Formula  Symmetry  Theory  Result
Fe1 O1 P1  P2_1/c, #14  DFT-PBEsol  cell volume (12 atoms) 125.1 Å³
Ca-Ce-Pd compound Ca3CePd4  P4/mmm, #123  DFT-PBEsol  unit cell volume (8 atoms) 170.0 Å³